Simulation summary

a search for hops corrected in HSE06 (with a learned potential, which alone relaxed some or all structures) gives Ca2ZrO4 [Pbam] (ion: Li, by: interstitial, directions: 1) a HSE06 migration barrier of interstitial Li along the lowest-energy path of 1.137 eV.
r2SCAN+rVV10 predicts that AgAuTeSe3 [P21/m] has a bulk elastic modulus of 34 GPa.
HSE predicts that Nd on Cd's site in Cu2CdGeSeS3 [Cm] (remark: 4f levels left out) has a (+/0) charge transition level above the VBM of 1.40 eV and a (+/0) charge transition level below the CBM of 0.01 eV.
GGA-PBEsol predicts that K2NiF4-type rubidium tetrafluorozincate has an E_f of -2.60 eV atom⁻¹.
r²SCAN predicts that Zr6P2O [C2/m, no. 12] has a shear modulus G of 74 GPa and an E of 190 GPa.
r²SCAN predicts that Na2NbF6 [P42/mnm, no. 136] has an absolute value of the nuclear quadrupole coupling constant of niobium of 92.9 MHz and a maximum niobium nuclear quadrupole resonance (NQR) frequency of 15.2 MHz.
r2SCAN+DMFT at 600 K with J = 0.1 eV and a fixed double counting, paramagnetic predicts that NiPd5Te [P4/mmm, no. 123] (j: 0.1, double counting: fixed, bands: r2scan, kelvin: 600) has a gap in the paramagnetic DMFT spectral function of 0.0 eV, a largest dynamically screened local magnetic moment along a single axis in the paramagnetic phase (DMFT) of 0.80 μB and a highest DMFT-calculated instantaneous local moment along the quantization axis of 1.01 μB.
GW (G₀W₀@HSE06) predicts that TiSiO4 [I-4] (+1.5% biaxial strain in the (001) plane) has a calculated lowest direct bandgap of 7.689 eV.
GGA-PBEsol gives Cd substituting for Si in Hf2Si [I4/mcm] (25% Cd) a DOS near E_F (about ±0.4 eV) of 0.684 states/eV per atom.
r²SCAN predicts that K2HgSnO4 [C2, no. 5] has a hole eff. mass (5° from a) of 1.8 mₑ, a hole effective mass along the b axis of 2.5 mₑ and a hole mass 5° off the ab-plane normal of 6.1 mₑ.
r²SCAN predicts that V4Mn3Ni [Pmmm, no. 47] has an interband ε_2 at 3 eV of 21 and an interband ε_2 at 5 eV of 10.
LAK predicts that Hf2BiN [R3m, no. 160] has a DOS near E_F (about ±0.2 eV) of 0.440 states/eV per atom and an average v_F of 5.578 10⁵ m/s.
r2SCAN with HSE06 band edges predicts that O vacancy in ZnGa2O4 [Imma] (site 8h at 0 0.01 0.24, in the growth that favours it most) (remark: further charges may be stable) has a defect formation energy at the valence band maximum (q = +2) of -2.84 eV, a defect formation energy at the valence band maximum (q = +1) of -0.74 eV and a defect formation energy at the valence band maximum (q = 0) of 1.46 eV.
r²SCAN predicts that Nb2Ni3P4 [Pnma] has an E_f of -0.80 eV atom⁻¹.
r²SCAN predicts that ditellurium pentoxide (Te2O5) [P21, no. 4] has a dimensionless Fröhlich coupling strength for electrons of 2.86, a polaron binding energy E_pol (electron) of 181 meV, a polaronic electron mass of 2.3 mₑ, a hole Fröhlich coupling constant of 5.00, a h⁺ polaron binding energy of 334 meV and a mean polar LO phonon energy of 62 meV.
r2SCAN + SOC predicts that tantalum dioxide (TaO2) [Pbca, no. 61] (remark: The undoped crystal's own electrons and holes change the coefficient by 10 μV/K or more up to 10²¹ per cm³ at 300 K, up to 10²¹ at 600 K and up to 10²¹ at 900 K, and the second set's often at heavier doping and lower temperature too. Those values, of which some even have their sign reversed, hang on the overlap, and on giving electrons and holes the same relaxation time. r2SCAN can close a real gap) has a Seebeck coefficient S_a of the undoped material at 300 K of 21 uV/K, a Seebeck coefficient S_a of the undoped material at 600 K of 28 uV/K, a Seebeck coefficient S_a of the undoped material at 900 K of 17 uV/K, a b-axis Seebeck coefficient α_b (undoped, T = 300 K) of -9 uV/K, a b-axis Seebeck coefficient α_b (undoped, T = 600 K) of -5 uV/K and a b-axis Seebeck coefficient α_b (undoped, T = 900 K) of -14 uV/K.
r2SCAN+rVV10 gives La3YS6 [R-3] a principal EFG component V_zz at the La site of -8.20 ×10²¹ V/m², a La-site field-gradient asymmetry parameter of 0.30, an absolute value of the nuclear quadrupole coupling constant of lanthanum of 40.9 MHz and a maximum lanthanum nuclear quadrupole resonance (NQR) frequency of 8.67 MHz.
r²SCAN predicts that the (210) face of Rh2ZrSi [Pnma, no. 62] has an electron work function of 4.03 eV.
r²SCAN gives monazite lanthanum phosphate an average partial charge on lanthanum by Bader partitioning of 2.32 e, an average partial charge on phosphorus by Bader partitioning of 3.87 e and an average partial charge on oxygen by Bader partitioning of -1.55 e.
r²SCAN gives Ca2Rh2Ga3Sn [Cm, no. 8] a plasma frequency ω_p of 4.66 eV, an rms electron group velocity at E_F of 5.94 ×10⁵ m/s, an electrical resistivity times electron MFP of 14.0 ×10⁻¹⁶ Ω m², a lowest plasma frequency ω_p of 3.40 eV, a max. plasma freq. of 5.35 eV and a product of resistivity and electron mean free path along the most favourable axis of 10.5 ×10⁻¹⁶ Ω m².
r²SCAN predicts that Mg2RuO4 [P4122] has a total magnetic moment per atom of 0.00 μ_B/atom.
r2SCAN+rVV10 predicts that K4FeSe4 [P42/nmc] has a principal EFG component V_zz at the Se site of 17.6 ×10²¹ V/m² and a Se-site field-gradient asymmetry parameter of 0.41.
r2SCAN+U predicts that Fr2WF6 [I4/mmm, no. 139] has a principal EFG component V_zz at the Fr site of 2.71 ×10²¹ V/m², a Fr-site field-gradient asymmetry parameter of 0.01, a principal EFG component V_zz at the W site of -26.7 ×10²¹ V/m² and a W-site field-gradient asymmetry parameter of 0.00.
r²SCAN gives Ca7Pd2Au2 [Imm2] an interband ε_2 at 0.5 eV of 62, an interband ε_2 at 0.75 eV of 42, an interband ε_2 at 1 eV of 33, an interband ε_2 at 1.25 eV of 28, an interband ε_2 at 1.5 eV of 23 and an interband ε_2 at 2 eV of 8.3.